According to HSE06 with spin-orbit coupling, SnHgAg2Te3S (space group Cm) has a spin splitting at the conduction edge in HSE06 of 68 meV, a linear coefficient of the conduction edge's spin splitting in HSE06 of 1.95 eV Å, a share of Rashba's pattern in the conduction edge's spins in HSE06 of 92 %, a share of the conduction edge's spins on one axis in HSE06 of 69 %, an overall share of the conduction edge's spins on one axis in HSE06 of 66 % and a valley splitting of the valence edge in HSE06 of 0.000 meV.